DFT results

r²SCAN run on CoSiZr2 in P21/m, No. 11 finished: ΔEf = -0.61 eV per atom
HSE run on AlBi2N5Sc2 in R3m, No. 160 finished: ΔEf = -0.48 eV per atom